rhombohedral Rb4NaPa3Se8 (R-3m, No. 166)
functional: r2SCAN+rVV10
magnetic moment: 0.00 μB per atom

hexagonal MgB4O7 (P6122, No. 178)
functional: r2SCAN meta-GGA
magnetic moment: 0.00 μB per atom

GeSiSe3 (C2/m)
functional: optB86b-vdW
magnetic moment: 0.00 μB per atom

monoclinic Cs3Ca2PuO6 (C2/m, No. 12)
functional: r2SCAN meta-GGA
magnetic moment: 0.25 μB per atom

rhombohedral CsBiO3 (R-3, No. 148)
functional: r2SCAN meta-GGA
magnetic moment: 0.00 μB per atom

orthorhombic CaCoB14 (Imma, No. 74)
functional: r2SCAN meta-GGA
magnetic moment: 0.00 μB per atom

orthorhombic CuTa2O6 (Pmmm, No. 47)
functional: r2SCAN meta-GGA
magnetic moment: 0.06 μB per atom

trigonal GdYCu2O4 (P-3m1, No. 164)
functional: r2SCAN meta-GGA
magnetic moment: 0.00 μB per atom